Q: What does LDA+U give for trigonal NiRuSrO6 (space group P312, No. 149)?
A: The computed band gap is 0.00 eV.

Task: estimate the HSE06 + spin-orbit coupling result for positive charge carriers (holes) in monoclinic ordered In0.75Al0.25N (space group Cm, No. 8).
Answer: Seebeck coefficient at 900 K (doping 1e+18 per cm³) 755 μV/K, Seebeck coefficient at 900 K (doping 1e+19 per cm³) 558 μV/K, Seebeck coefficient at 900 K (doping 1e+20 per cm³) 364 μV/K and Seebeck coefficient at 900 K (doping 1e+21 per cm³) 195 μV/K

Task: estimate the hybrid DFT (HSE06) result for Mn on V's site in Ba3(VO)2(PO4)4 (space group P-1) (remark: further charges may be stable).
Answer: transition level above valence band (0/-1) 1.85 eV, transition level below conduction band (0/-1) 1.37 eV, transition level above valence band (-1/-2) 2.80 eV and transition level below conduction band (-1/-2) 0.41 eV

Q: What does DFT (r2SCAN) give for TaPt3Cu (space group C2/c)?
A: The reflectance (450 nm) is 52 %, the reflectance (550 nm) is 55 %, the reflectance (633 nm) is 56 % and the reflectance (650 nm) is 56 %.

Task: estimate the DFT (r2SCAN) result for orthorhombic Dy2LiRbO4 (space group Cmcm, No. 63).
Answer: mean electron mass 0.74 electron masses

Q: What does DFT (r2SCAN) give for cubic AuSb (space group Fm-3m, No. 225)?
A: The absorption of a small sphere in water (400 to 700 nm) is 7.7 μm²/μm³ and the absorption of a small sphere in water (700 to 1350 nm) is 1.6 μm²/μm³.

Task: estimate the r2SCAN+rVV10 with HSE06 band edges result for rock-salt NdTe(100) deposited on rhombohedral B6P(10-11) (remark: this method failed a lab check: a barrier's change between two metals on one substrate; 4f levels left out).
Answer: electron barrier 1.07 eV and hole barrier 2.14 eV

Task: estimate the r2SCAN+rVV10 result for triclinic C12H12Ho2N2O16 (space group P-1, No. 2).
Answer: distance to the next valence band 0.07 eV